We ran r2SCAN meta-GGA on Pd3PtCu4 (space group P4/mmm, No. 123) and found that its spectral reflectance R(λ) at 450 nm is 55 %, its spectral reflectance R(λ) at 550 nm is 57 %, its spectral reflectance R(λ) at 633 nm is 63 % and its spectral reflectance R(λ) at 650 nm is 63 %. When BaNi3As2 (space group C2/m, No. 12) is calculated with r2SCAN meta-GGA, the spectral reflectance R(λ) at 450 nm is 38 %, the spectral reflectance R(λ) at 550 nm is 45 %, the spectral reflectance R(λ) at 633 nm is 46 % and the spectral reflectance R(λ) at 650 nm is 46 %. When YAuZn2 (space group Cmcm, No. 63) is calculated with r2SCAN meta-GGA, the spectral reflectance R(λ) at 450 nm is 53 %, the spectral reflectance R(λ) at 550 nm is 48 %, the spectral reflectance R(λ) at 633 nm is 56 % and the spectral reflectance R(λ) at 650 nm is 57 %. We ran r2SCAN+rVV10 on RaTeSe2 (space group Pm) and found that its spectral reflectance R(λ) at 450 nm is 26 %, its spectral reflectance R(λ) at 550 nm is 29 %, its spectral reflectance R(λ) at 633 nm is 32 % and its spectral reflectance R(λ) at 650 nm is 33 %. We ran r2SCAN meta-GGA on Y5ScS6 (space group C2/m, No. 12) and found that its spectral reflectance R(λ) at 450 nm is 42 %, its spectral reflectance R(λ) at 550 nm is 74 %, its spectral reflectance R(λ) at 633 nm is 84 % and its spectral reflectance R(λ) at 650 nm is 85 %. We ran r2SCAN meta-GGA on YMg5Ag2 (space group Immm, No. 71) and found that its spectral reflectance R(λ) at 450 nm is 67 %, its spectral reflectance R(λ) at 550 nm is 69 %, its spectral reflectance R(λ) at 633 nm is 69 % and its spectral reflectance R(λ) at 650 nm is 69 %. We ran r2SCAN meta-GGA on ScAuGe (space group P-6m2) and found that its spectral reflectance R(λ) at 450 nm is 53 %, its spectral reflectance R(λ) at 550 nm is 53 %, its spectral reflectance R(λ) at 633 nm is 52 % and its spectral reflectance R(λ) at 650 nm is 53 %. When Mg3In4Bi5 (space group C2/m, No. 12) is calculated with r2SCAN+rVV10, the spectral reflectance R(λ) at 450 nm is 66 %, the spectral reflectance R(λ) at 550 nm is 66 %, the spectral reflectance R(λ) at 633 nm is 65 % and the spectral reflectance R(λ) at 650 nm is 65 %.